DFT results

Q: What does r²SCAN give for La2MgAu3Al4 [P-4m2]?
A: The average interband contribution to Im(ε) in the 800–2500 nm range is 26.